Q: What does r²SCAN+rVV10 give for KTlIn2Cl4 (space group P2/m)?
A: The cell volume is 252.0 Å³ and the number of atoms in the cell is 8.

Task: estimate the r²SCAN result for alpha-NaSbS2.
Answer: cell volume 388.3 Å³ and number of atoms in the cell 16

Task: estimate the r²SCAN+rVV10 result for Na6Cd2O2(O2)3 (space group R3m).
Answer: unit-cell volume (hexagonal axes, 48 atoms) 606.2 Å³ and volume per atom 12.63 Å³

Q: What does r²SCAN give for LaHf2Ir2 (space group I4/mmm)?
A: The conventional cell volume is 224.1 Å³, the number of formula units Z is 2 and the volume per atom is 22.41 Å³.